Computed values

| Crystal | Space group | Case | Method | Remark | Result | lab value |
|---|---|---|---|---|---|---|
| Be3P2 | No. 137 | calculated at 300 K | DFT-r2SCAN | - | lattice contribution to the thermal conductivity parallel to a 20 W/m-K; κL along b 20 W/m-K; κL along c 15 W/m-K | - |
| HgSi2O5 | P21/c | - | DFT-r2SCAN | - | magnetization M 0.0 μ_B/atom | - |
| MgGa2SiAs4 | No. 121 | calculated at 300 K | DFT-r2SCAN | - | third-order force as a percentage of the second-order force for classical thermal displacements 17; percentage contribution of four-phonon processes to the scattering of heat-carrying phonons 9; wave-like tunneling share of κL in percent 0.00 | - |
| Ba2MgB6O12 | No. 148 | - | DFT-r2SCAN | - | electron Fröhlich coupling constant 2.81; electron polaron binding energy 157 meV; electron polaron effective mass 0.99 m_0; dimensionless Fröhlich hole–phonon coupling constant 7.73; average LO phonon energy 53 meV | - |
| Mg5Cd | No. 38 | - | BLYP | - | V/N 23 A^3/atom | - |
| InGaAl3Sb5 | No. 160 | - | DFT-PBEsol | - | lowest Γ-point phonon frequency excluding acoustic modes (imaginary reported as negative) 29.30 cm-1; Tr(κL)/3 at 300 K 12.97 W/m-K; lattice thermal conductivity perpendicular to the c axis at 300 K 15.18 W/m-K; mean κ_lat of the monoisotopic crystal at T = 300 K 13.12 W/m-K | - |
| RbNa2OCl | No. 127 | - | DFT-HSE06 | - | V/N 23 A^3/atom | - |
| BaMn2Bi2 | No. 139 | - | r²SCAN+rVV10 | - | ⟨q_Bader⟩(Ba) 1.33 e; ⟨q_Bader⟩(Mn) 0.61 e; ⟨q_Bader⟩(Bi) -1.28 e | - |
| zinc-blende CoO | - | - | DFT-r2SCAN | - | modulus of rigidity 37 GPa; Young's modulus E 103 GPa | CoO (cubic, Fm-3m): shear modulus 71.3 GPa (single crystal, 298 K, Hill average from single-crystal moduli), Young's modulus 186 GPa (polycrystal, 293 K, isotropic average from single-crystal data) |
| orthorhombic Bi2Se3 | No. 62 | - | HSE06 + SOC | - | Sa (undoped, 600 K) -666 uV/K; Sa (undoped, 900 K) -430 uV/K; thermoelectric power of the undoped crystal parallel to the b axis at 600 K -290 uV/K; thermoelectric power of the undoped crystal parallel to the b axis at 900 K -214 uV/K; intrinsic c-axis thermopower at 600 K -294 uV/K; intrinsic c-axis thermopower at 900 K -207 uV/K | - |
| Sr2GeN2 | No. 64 | conduction electrons | r²SCAN + SOC | The undoped crystal's own electrons and holes change the coefficient by 10 μV/K or more up to 10²⁰ per cm³ at 300 K, up to 10²⁰ at 600 K and up to 10²⁰ at 900 K, and the second set's often at heavier doping and lower temperature too. Those values hang on the overlap, and on giving electrons and holes the same relaxation time. r2SCAN can close a real gap. HSE06 gives these bands a gap of 0.01 eV | peak thermoelectric power factor per relaxation time at 300 K 9.9 ×10¹⁰ W/(m K² s); peak thermoelectric power factor per relaxation time at 600 K 13 ×10¹⁰ W/(m K² s); peak thermoelectric power factor per relaxation time at 900 K 19 ×10¹⁰ W/(m K² s) | - |
| Ba4Zn3Fe2Si3O16 | P1 | - | DFT-HSE06 | - | calculated smallest direct band-gap energy Eg,dir 3.83 eV; density ρ 4.74 g/cm3; decomposition energy (negative if stable) 30 meV per atom | - |